First-principles data

Calculations on a neutral C vacancy in Y6CN2 [C2/m] (C-rich) with r2SCAN+rVV10 yield an E_f (unrelaxed) of 1.85 eV and a ΔM_net of 1.2 μB.
Calculations on neutral V_Sc in Ba₂ScO₄ [I4/mmm, No. 139] (Sc-rich) with r²SCAN yield an E_f (unrelaxed) of 14.00 eV and a ΔM_net of 1 μB.
With r²SCAN, we obtain for a neutral Ca vacancy in CaCuSn [Imm2] (site 2a at 0 0 0, Ca-rich) an E_f (unrelaxed) of 2.84 eV and a ΔM_net of 0.0 μB.
Calculations on neutral V_O in Al₄SiO₈ [C2/m, No. 12] (site 4i at 0.44 0 0.07, O-rich) with r²SCAN yield an E_f (unrelaxed) of 6.94 eV and a ΔM_net of 0.0 μB.
Calculations on neutral V_Al in Zr₂Al₃ [Fdd2, No. 43] (site 16b at 0.07 0.12 0.51, Al-rich) with r²SCAN yield an E_f (unrelaxed) of 2.73 eV and a ΔM_net of 0.0 μB.
With r²SCAN, we obtain for neutral V_Zr in Zr₂CoSi₂ [C2/m, No. 12] (site 4i at 0.0 0 0.17, Zr-rich) an E_f (unrelaxed) of 4.28 eV and a ΔM_net of 0.3 μB.
With r²SCAN, we obtain for neutral V_Te in Y₅Cu₂Te [I4/mcm, No. 140] (Te-rich) an E_f (unrelaxed) of 4.46 eV and a ΔM_net of 0.0 μB.
Calculations on a neutral Te vacancy in Ca3Zn3Te2O12 [Ia-3d] (Te-rich) with r²SCAN yield an E_f (unrelaxed) of 14.70 eV and a ΔM_net of 2 μB.
Calculations on neutral V_O in Ge₃SiO₈ [P3₂21, No. 154] (site 6c at 0.15 0.45 0.43, O-rich) with r²SCAN yield an E_f (unrelaxed) of 4.37 eV and a ΔM_net of 0.0 μB.